1. orthorhombic terbium manganite: HSE06 (remark: the highest polar mode's) TO(Γ) frequency 590 cm-1
2. orthorhombic molybdenum trioxide: revPBE (remark: it relaxed far from the starting structure; the highest polar mode's) TO(Γ) frequency 1017 cm-1
3. rhombohedral chromium tribromide: revPBE+D3 (remark: D3 may have made this false; the highest polar mode's) TO(Γ) frequency 296 cm-1
4. cubic thallium iodide: SCAN TO(Γ) frequency 21.7 cm-1 [observed: zone-centre TO phonon 52 cm⁻¹ (CsCl type)]